DFT results

r2SCAN gives ordered SrAu$_2$Ga$_{1.5}$Al$_{0.5}$ (space group #115) an elastic constant C$_{11}$ of 125 GPa, an elastic constant C$_{12}$ of 36.5 GPa, an elastic constant C$_{13}$ of 70.0 GPa, an elastic constant C$_{33}$ of 112 GPa, an elastic constant C$_{44}$ of 32.5 GPa and an elastic constant C$_{66}$ of 18.5 GPa.
r2SCAN gives Nb3Ni (space group Cmmm) an elastic constant C$_{44}$ of 63.1 GPa, an elastic constant C$_{55}$ of 72.7 GPa and an elastic constant C$_{66}$ of 54.3 GPa.
r2SCAN gives ordered Hf$_2$Ga$_{0.5}$Al$_{0.5}$C (space group #187) an elastic constant C$_{11}$ of 312 GPa, an elastic constant C$_{12}$ of 70.6 GPa, an elastic constant C$_{13}$ of 72.8 GPa, an elastic constant C$_{33}$ of 273 GPa and an elastic constant C$_{44}$ of 108 GPa.
r2SCAN predicts that InPtRh$_2$B (space group #123) has an elastic constant C$_{11}$ of 353 GPa, an elastic constant C$_{12}$ of 141 GPa, an elastic constant C$_{13}$ of 130 GPa, an elastic constant C$_{33}$ of 398 GPa, an elastic constant C$_{44}$ of 47.9 GPa and an elastic constant C$_{66}$ of 76.9 GPa.